- Fe2Pd6Ge (space group Fmmm): r2SCAN meta-GGA Drude plasma frequency 4.69 eV, RMS Fermi velocity 5.30 ×10⁵ m/s, ρλ 13.9 ×10⁻¹⁶ Ω m², minimum plasma frequency 4.55 eV, largest principal value of ωp 4.76 eV, resistivity × MFP along the best axis 12.5 ×10⁻¹⁶ Ω m²